MnIn2F8 in C2/m
functional: r2SCAN+U
gap slope with pressure: -73.5 meV/GPa
calculated gap slope with log volume: 5.32 eV
calculated least direct gap slope with log volume: 5.32 eV
log moment slope with log volume: 0.02
hydrostatic bulk modulus: 72.4 GPa

Mn2NiO8 in No. 147
functional: r2SCAN+U+rVV10
gap slope with pressure: -95.8 meV/GPa
calculated gap slope with log volume: 2.49 eV
calculated least direct gap slope with log volume: 2.04 eV
log moment slope with log volume: -0.14
hydrostatic bulk modulus: 26.0 GPa

CaO6SrTiZr in No. 216
functional: DFT-r2SCAN
gap slope with pressure: 15.2 meV/GPa
calculated gap slope with log volume: -2.73 eV
calculated least direct gap slope with log volume: -2.73 eV
hydrostatic bulk modulus: 179 GPa

monoclinic CoC2O4·2H2O
functional: r2SCAN+U+rVV10
gap slope with pressure: -78.0 meV/GPa
calculated gap slope with log volume: 1.68 eV
calculated least direct gap slope with log volume: 1.63 eV
log moment slope with log volume: 0.00
hydrostatic bulk modulus: 21.6 GPa

AsF6Li in No. 148
functional: DFT-r2SCAN
gap slope with pressure: 69.4 meV/GPa
calculated gap slope with log volume: -1.40 eV
calculated least direct gap slope with log volume: -1.87 eV
hydrostatic bulk modulus: 20.2 GPa

ordered Hf0.5Ti0.5S3 in No. 6
functional: r2SCAN+rVV10
gap slope with pressure: 7.3 meV/GPa
calculated gap slope with log volume: -0.29 eV
calculated least direct gap slope with log volume: -0.62 eV
hydrostatic bulk modulus: 39.5 GPa

IrSSb in No. 29
functional: DFT-r2SCAN
gap slope with pressure: -11.7 meV/GPa
calculated gap slope with log volume: 1.79 eV
calculated least direct gap slope with log volume: 0.84 eV
hydrostatic bulk modulus: 153 GPa

BaO8TiV2 in No. 12
functional: DFT-r2SCAN
gap slope with pressure: 41.3 meV/GPa
calculated gap slope with log volume: -1.80 eV
calculated least direct gap slope with log volume: -2.30 eV
hydrostatic bulk modulus: 43.7 GPa

SSeSi in No. 12
functional: r2SCAN+rVV10
gap slope with pressure: -223 meV/GPa
calculated gap slope with log volume: 2.64 eV
calculated least direct gap slope with log volume: 1.20 eV
hydrostatic bulk modulus: 11.8 GPa

K3P in P63/mmc
functional: r2SCAN+rVV10
gap slope with pressure: 87.3 meV/GPa
calculated gap slope with log volume: -1.46 eV
calculated least direct gap slope with log volume: -1.85 eV
hydrostatic bulk modulus: 16.7 GPa

C15H13Cl4N3Zn in No. 44
functional: r2SCAN+rVV10
gap slope with pressure: -163 meV/GPa
calculated gap slope with log volume: 2.30 eV
calculated least direct gap slope with log volume: 2.30 eV
hydrostatic bulk modulus: 14.1 GPa

C12H10Cl2N2Zn in No. 2
functional: r2SCAN+rVV10
gap slope with pressure: -178 meV/GPa
calculated gap slope with log volume: 2.30 eV
calculated least direct gap slope with log volume: 1.73 eV
hydrostatic bulk modulus: 12.9 GPa

CoF6Na2Zn in No. 14
functional: r2SCAN+U
gap slope with pressure: -10.8 meV/GPa
calculated gap slope with log volume: 0.84 eV
calculated least direct gap slope with log volume: 0.76 eV
log moment slope with log volume: -0.01
hydrostatic bulk modulus: 77.7 GPa

ordered Sn0.5Ge0.5Te in No. 166
functional: r2SCAN+rVV10
gap slope with pressure: -84.5 meV/GPa
calculated gap slope with log volume: 4.25 eV
calculated least direct gap slope with log volume: 4.02 eV
hydrostatic bulk modulus: 50.3 GPa

KMo3O14P2 in No. 11
functional: r2SCAN+U
gap slope with pressure: -12.8 meV/GPa
calculated gap slope with log volume: 0.40 eV
calculated least direct gap slope with log volume: 0.33 eV
log moment slope with log volume: 0.01
hydrostatic bulk modulus: 31.2 GPa

ordered Ba0.5Sr0.5Sb in No. 189
functional: r2SCAN+rVV10
gap slope with pressure: -2.8 meV/GPa
calculated gap slope with log volume: 0.10 eV
calculated least direct gap slope with log volume: 0.23 eV
hydrostatic bulk modulus: 33.7 GPa

Ba4SrO5 in I4/m
functional: DFT-r2SCAN
gap slope with pressure: -39.1 meV/GPa
calculated gap slope with log volume: 3.03 eV
calculated least direct gap slope with log volume: 3.03 eV
hydrostatic bulk modulus: 77.6 GPa

BaCuTiS3 in Cmcm
functional: DFT-r2SCAN
gap slope with pressure: -3.2 meV/GPa
calculated gap slope with log volume: 0.21 eV
calculated least direct gap slope with log volume: 0.50 eV
log moment slope with log volume: 0.40
hydrostatic bulk modulus: 67.9 GPa

Ag2F4O2Ru in No. 12
functional: r2SCAN+rVV10
gap slope with pressure: -0.7 meV/GPa
calculated gap slope with log volume: 0.02 eV
calculated least direct gap slope with log volume: 0.27 eV
hydrostatic bulk modulus: 25.9 GPa

Sr2AlVO5 in Ima2
functional: r2SCAN+U
gap slope with pressure: -8.3 meV/GPa
calculated gap slope with log volume: 1.11 eV
calculated least direct gap slope with log volume: 0.93 eV
log moment slope with log volume: 0.18
hydrostatic bulk modulus: 133 GPa

HgCdTe2 in I-42d
functional: r2SCAN+rVV10
gap slope with pressure: 65.5 meV/GPa
calculated gap slope with log volume: -2.82 eV
calculated least direct gap slope with log volume: -2.82 eV
hydrostatic bulk modulus: 43.0 GPa

CuF8H2K2 in No. 14
functional: DFT-r2SCAN
gap slope with pressure: -7.9 meV/GPa
calculated gap slope with log volume: 0.14 eV
calculated least direct gap slope with log volume: 0.09 eV
log moment slope with log volume: 0.02
hydrostatic bulk modulus: 18.1 GPa

Al8La7O24Sc in No. 221
functional: DFT-r2SCAN
gap slope with pressure: 16.6 meV/GPa
calculated gap slope with log volume: -3.54 eV
hydrostatic bulk modulus: 213 GPa

Rb4Sb2Zn in No. 166
functional: r2SCAN+rVV10
gap slope with pressure: 158 meV/GPa
calculated gap slope with log volume: -2.05 eV
calculated least direct gap slope with log volume: -2.38 eV
hydrostatic bulk modulus: 13.0 GPa